First-principles data

r²SCAN+SOC gives triclinic C8H16N2O3 [#2] a valence spin splitting of 0.00 meV, a valence spin splitting coefficient α of 0.00 eV Å, a conduction spin splitting of 0.00 meV and a conduction spin splitting coefficient α of 0.00 eV Å.
r²SCAN+SOC gives rhombohedral potassium sodium indium chloride (KNa2InCl6) [#146] a valence spin splitting of 26 meV, a valence spin splitting coefficient α of 0.11 eV Å and a conduction spin splitting of 0.00 meV.
r²SCAN+SOC predicts that orthorhombic BaB5O7F3 [#36] has a valence spin splitting of 0.00 meV and a conduction spin splitting of 0.00 meV.
r²SCAN+SOC predicts that monoclinic thallium copper thorium telluride (Tl2Cu2ThTe4) [#12] has a valence spin splitting of 0.00 meV, a valence spin splitting coefficient α of 0.00 eV Å, a conduction spin splitting of 0.00 meV and a conduction spin splitting coefficient α of 0.00 eV Å.
r²SCAN+SOC predicts that monoclinic AsSeCl [#14] has a valence spin splitting of 0.00 meV, a valence spin splitting coefficient α of 0.00 eV Å, a conduction spin splitting of 0.00 meV and a conduction spin splitting coefficient α of 0.00 eV Å.
r²SCAN+SOC gives tetragonal rubidium potassium cadmium bromide (RbK2CdBr5) [#140] a valence spin splitting of 0.00 meV, a valence spin splitting coefficient α of 0.00 eV Å, a conduction spin splitting of 0.00 meV and a conduction spin splitting coefficient α of 0.00 eV Å.
r²SCAN+SOC gives monoclinic C10H7F3N2O2 [#4] a valence spin splitting of 0.00 meV and a conduction spin splitting of 0.00 meV.
r²SCAN+SOC gives W(PO4)2 [P-3m1] a valence spin splitting of 0.00 meV, a valence spin splitting coefficient α of 0.00 eV Å, a conduction spin splitting of 0.00 meV and a conduction spin splitting coefficient α of 0.00 eV Å.